r²SCAN predicts that KSr₃SbO₆ [#167] has a conventional cell volume (hexagonal axes, Z = 6) of 1012 Å³.
HSE predicts that Ag₈Pb [#139] has a conventional cell volume of 339.0 Å³, a number of formula units Z of 2 and a volume per atom of 18.83 Å³.
r²SCAN gives cubic HoH₂ a conventional cell volume of 135.7 Å³ and a number of formula units Z of 4.
r²SCAN predicts that CrNb4V2SiO20 [P-4] has a conventional cell volume (28 atoms) of 361.2 Å³.
PET-OMAD-S (machine-learned potential) predicts that BaZrO₃ [#11] has a conventional cell volume of 215.9 Å³ and a number of formula units Z of 2.
r²SCAN predicts that AgGa₃ [#221] has a conventional cell volume (4 atoms) of 70.68 Å³.
PET-MAD-S 1.6 (machine-learned potential) predicts that Sc₆GeTe₅ [#12] has a conventional cell volume of 595.5 Å³ and a number of atoms in the cell of 24.
GGA-PBEsol gives Ca₃SeTe₂ [#164] a conventional cell volume (Z = 1) of 174.5 Å³.
r²SCAN gives Sc₂HfZr₅ [#107] a conventional cell volume of 376.0 Å³ and a number of formula units Z of 2.
GGA-PBE gives Rb2PtAs2 [Cmmm] a conventional cell volume of 317.6 Å³ and a number of atoms in the cell of 10.
r²SCAN predicts that CaLa2Te3 [P-3m1] has a conventional cell volume of 202.3 Å³ and a number of atoms in the cell of 6.
r²SCAN predicts that LaPtZn₂Ga [#44] has a conventional cell volume of 195.8 Å³ and a number of atoms in the cell of 10.
r²SCAN+D3(BJ) gives LaAg₂ [#191] a conventional cell volume (3 atoms) of 71.79 Å³ and a volume per atom of 23.93 Å³.
TPSS predicts that PdB [#139] has a conventional cell volume (8 atoms) of 108.0 Å³.
GGA-PBE gives Co6InGe6 [P6/mmm] a conventional cell volume (13 atoms) of 177.3 Å³.
r²SCAN predicts that Nb₂SnC [#166] has a conventional cell volume (hexagonal axes) of 395.0 Å³, a number of formula units Z of 6 and a volume per atom of 16.46 Å³.